Ta3Tl in P4/mmm was studied in hybrid DFT (HSE06), where its volume of the unit cell (Z = 1) equals 75.49 Å³ and its volume per atom equals 18.87 Å³.
TiFe2Cr in P4/mmm was studied in MS0 (remark: doubtful), where its volume of the unit cell (Z = 1) equals 48.60 Å³.